Calculated properties

ordered Ti<sub>3</sub>Mo<sub>0.5</sub>W<sub>1.5</sub>Al [I4mm, No. 107] was studied in r²SCAN, where its volume of the conventional unit cell equals 385.5 Å³, its number of atoms in the cell equals 24 and its volume per atom equals 16.06 Å³. Within PET-OMat-S (machine-learned potential), Ir4Ni4Ge3Si5 [Pm] is found to have a volume of the conventional unit cell of 224.1 Å³ and a number of formula units Z of 1.